First-principles data

Y3AlO6 (R-3), (10-11) surface, ending in half a plane of Y over O, from the bulk band edges
functional: hybrid DFT (HSE06)
surface IP: 5.85 eV